First-principles data

Within PBE+U, Ca$_{5}$Cr$_{5}$O$_{14}$ [P-3m1, No. 164] is found to have a unit cell volume (Z = 1) of 303.8 Å³ and a volume per atom of 12.66 Å³.